Computed values

AgIn2SbO6 in R3, rhombohedral
functional: r2SCAN meta-GGA
elastic stiffness constant C11: 250 GPa
elastic stiffness constant C12: 142 GPa
elastic stiffness constant C13: 92.9 GPa
elastic stiffness constant C33: 179 GPa
elastic stiffness constant C44: 35.9 GPa
elastic stiffness constant C14: 3.0 GPa

GeNb2Te4 in P2_1/c, monoclinic
functional: r2SCAN+rVV10
elastic stiffness constant C11: 138 GPa
elastic stiffness constant C12: 36.9 GPa
elastic stiffness constant C13: 9.4 GPa
elastic stiffness constant C22: 142 GPa
elastic stiffness constant C23: 12.6 GPa
elastic stiffness constant C33: 35.6 GPa

Ni3PtO2(BO3)2 in C2/m
functional: r2SCAN+U
elastic stiffness constant C46: -6.5 GPa

ThWO4(TeO3) in P2_1/c, monoclinic
functional: r2SCAN meta-GGA
elastic stiffness constant C11: 146 GPa
elastic stiffness constant C12: 65.2 GPa
elastic stiffness constant C13: 59.0 GPa
elastic stiffness constant C22: 155 GPa
elastic stiffness constant C23: 98.2 GPa
elastic stiffness constant C33: 171 GPa

Y3GeOS in P21/m
functional: r2SCAN meta-GGA
elastic stiffness constant C11: 120 GPa
elastic stiffness constant C12: 57.8 GPa
elastic stiffness constant C13: 34.0 GPa
elastic stiffness constant C22: 144 GPa
elastic stiffness constant C23: 33.9 GPa
elastic stiffness constant C33: 140 GPa

ZrGeTe3 in Pnma
functional: r2SCAN+rVV10
elastic stiffness constant C11: 33.6 GPa
elastic stiffness constant C12: 16.2 GPa
elastic stiffness constant C13: 14.3 GPa
elastic stiffness constant C22: 69.3 GPa
elastic stiffness constant C23: 10.4 GPa
elastic stiffness constant C33: 26.4 GPa

LaYPd4Ge2 in P-6m2, hexagonal
functional: r2SCAN meta-GGA
elastic stiffness constant C11: 185 GPa
elastic stiffness constant C12: 99.7 GPa
elastic stiffness constant C13: 76.0 GPa
elastic stiffness constant C33: 111 GPa
elastic stiffness constant C44: 31.0 GPa

RbScSnBr6 in P312
functional: r2SCAN+rVV10
elastic stiffness constant C11: 28.7 GPa
elastic stiffness constant C12: 23.0 GPa
elastic stiffness constant C13: 11.3 GPa
elastic stiffness constant C33: 11.3 GPa
elastic stiffness constant C44: 7.4 GPa
elastic stiffness constant C15: 3.2 GPa

Dy3NiGaS7 in P6_3, hexagonal
functional: r2SCAN meta-GGA
elastic stiffness constant C11: 118 GPa
elastic stiffness constant C12: 37.2 GPa
elastic stiffness constant C13: 48.6 GPa
elastic stiffness constant C33: 116 GPa
elastic stiffness constant C44: 41.1 GPa

LaAg2Al10 in Fmmm, orthorhombic
functional: r2SCAN meta-GGA
elastic stiffness constant C44: 44.9 GPa
elastic stiffness constant C55: 29.2 GPa
elastic stiffness constant C66: 48.8 GPa

FeCrTeO6 in P4_2nm, tetragonal
functional: r2SCAN+U
elastic stiffness constant C11: 274 GPa
elastic stiffness constant C12: 182 GPa
elastic stiffness constant C13: 145 GPa
elastic stiffness constant C33: 436 GPa
elastic stiffness constant C44: 114 GPa
elastic stiffness constant C66: 203 GPa

K2Ti2O5 in C2/m, monoclinic
functional: r2SCAN meta-GGA
elastic stiffness constant C44: 30.0 GPa
elastic stiffness constant C55: 36.2 GPa
elastic stiffness constant C66: 51.1 GPa
elastic stiffness constant C15: -0.9 GPa
elastic stiffness constant C25: 9.4 GPa
elastic stiffness constant C35: -2.2 GPa